When holes in YInO3 in R-3c is calculated with r2SCAN + SOC, the Seebeck coefficient at 300 K (doping 1e+18 per cm³) is 722 μV/K, the Seebeck coefficient at 300 K (doping 1e+19 per cm³) is 524 μV/K, the Seebeck coefficient at 300 K (doping 1e+20 per cm³) is 328 μV/K and the Seebeck coefficient at 300 K (doping 1e+21 per cm³) is 143 μV/K. When negative charge carriers (e⁻) in rhombohedral HfNbP₃O₁₂ in R3c is calculated with HSE06 + SOC, the Seebeck coefficient at 300 K (doping 1e+18 per cm³) is -716 μV/K, the Seebeck coefficient at 300 K (doping 1e+19 per cm³) is -518 μV/K, the Seebeck coefficient at 300 K (doping 1e+20 per cm³) is -319 μV/K and the Seebeck coefficient at 300 K (doping 1e+21 per cm³) is -116 μV/K. We ran r2SCAN + SOC on holes in Ba2HfO4 in I4/mmm and found that its Seebeck coefficient at 300 K (doping 1e+18 per cm³) is 694 μV/K, its Seebeck coefficient at 300 K (doping 1e+19 per cm³) is 496 μV/K, its Seebeck coefficient at 300 K (doping 1e+20 per cm³) is 300 μV/K and its Seebeck coefficient at 300 K (doping 1e+21 per cm³) is 123 μV/K. We ran r2SCAN + SOC on holes in ScNbS4 in C2/m (remark: The undoped crystal's own electrons and holes change the coefficient by 10 μV/K or more up to 10²⁰ per cm³ at 300 K, up to 10²⁰ at 600 K and up to 10²⁰ at 900 K, and the second set's often at heavier doping and lower temperature too. Those values, of which some even have their sign reversed, hang on the gap, and on giving electrons and holes the same relaxation time. r2SCAN usually makes a gap too narrow. HSE06 gives these bands a gap of 0.32 eV) and found that its Seebeck coefficient at 300 K (doping 1e+18 per cm³) is -19 μV/K, its Seebeck coefficient at 300 K (doping 1e+19 per cm³) is 18 μV/K, its Seebeck coefficient at 300 K (doping 1e+20 per cm³) is 132 μV/K and its Seebeck coefficient at 300 K (doping 1e+21 per cm³) is 47 μV/K.